formula	symmetry	system	functional	remark	result
Sn₂AsS	R-3m, no. 166	uniaxially strained by -3.6% along [11-20]	GGA-PBEsol	-	unit-cell edge length c 20.15 angstrom; calculated density 6.199 g/cm3; mean NN distance 2.829 angstrom; minimum first-shell coordination distance d_min of Sn 2.826 angstrom; longest Sn–X distance (X = first-shell neighbor) 2.913 angstrom; strain averaged over the two transverse directions 1.333 %
TiBrI2	Amm2	Pb substituting for Ti, 1 in 8	r²SCAN+D3(BJ)	doubtful: two programs disagree under rev-vdW-DF2	unit-cell edge length c 7.134 angstrom